Simulation summary

| Crystal | Symmetry | Case | Functional | Antisite pair formation energy (nearby sites) [eV] |
|---|---|---|---|---|
| kappa-phase NiMo4Zr9 | - | Mo and Zr on each other's sites, charge: 0 | r2SCAN | 1.52 |
| Cd2MgO3 | Cmc21, No. 36 | Cd and Mg on each other's sites, charge: 0 | r2SCAN | 0.27 |
| Zn3CdS4 | P-43m, No. 215 | Cd and Zn on each other's sites, charge: 0 | r2SCAN | -0.08 |
| La2OSeF2 | R-3m, No. 166 | F and O on each other's sites, charge: 0 | r2SCAN | 0.44 |
| Ni3La | R-3m, No. 166 | La and Ni on each other's sites, charge: 0 | r2SCAN | 1.61 |
| Sn3Zr5P | P63/mcm, No. 193 | Sn and Zr on each other's sites, charge: 0 | r2SCAN | 4.26 |
| Ta2Mg3O8 | Cmce, No. 64 | Mg and Ta on each other's sites, charge: 0 | r2SCAN | 3.54 |
| Zn8TeSe7 | F-43m, No. 216 | Te and Zn on each other's sites, charge: 0 | r2SCAN | 5.95 |